Simulation summary

With r2SCAN, we obtain for CsInW2O8 [#164] (-3% (10-10) biaxial strain) a frequency of the lowest Γ-point optical mode (negative values denote imaginary frequencies) of -54.93 cm^-1, an average electronic part of the relative permittivity of 2.770 and a polarization-averaged long-wavelength refractive index of 1.664. Calculations on Ba4SrPd2 [#46] with r2SCAN yield a mean atomic volume of 45.4 Å^3/atom.